Simulation summary

YNiSi (space group No. 187), in the YAuSi lattice by PBEsol → near-Fermi-level density of states (DOS, window half-width ≈ 0.2 eV) 0.733 states/eV per atom, mean Fermi speed 3.975 10⁵ m/s, highest spin moment of any atom 0.000 Bohr magnetons, polarization-averaged intraband plasma energy 4.278 eV, bare in-plane plasma frequency ωp,ab 3.844 eV, Drude plasma frequency for light polarized along c 5.035 eV
rutile SnO2 (space group No. 136), complex of a zinc atom occupying a tin lattice site and an aluminum atom occupying a tin lattice site (ZnSn–AlSn) by HSE06 → complex binding energy (energy cost of separating the pair) for Fermi level at the conduction band minimum -0.71 eV
Hf2NbMn8Al (space group No. 156) by r2SCAN → magnetization M 0.00 μB/atom
TiNi9Ga2 (space group No. 123) by r2SCAN → magnitude of e²qQ/h at the Ga site 0.312 MHz, highest zero-field quadrupole resonance frequency of the Ga nuclei 0.156 MHz
Cu2NiSiS4 (space group Fmm2) by r2SCAN → crystal density 4.08 g/cm^3, energy relative to competing phases 11 meV per atom, atomization energy per atom 4.15 eV atom⁻¹, density of states at the Fermi level 0.19 per eV per atom
ZB InAs, molybdenum atom occupying an indium lattice site (MoIn) by r2SCAN+rVV10 with HSE06 band edges (remark: further charges may be stable) → unpaired-spin count for q = +1 2
MgInF5 (space group No. 15) by r2SCAN → dNN(Mg–F) 1.95 Å, dNN(In–F) 2.01 Å
RaSrCu2O4 (space group P4/mmm) by HSE06 → largest magnitude of the magnetisation integrated over one Cu-centred atomic sphere 0.63 Bohr magnetons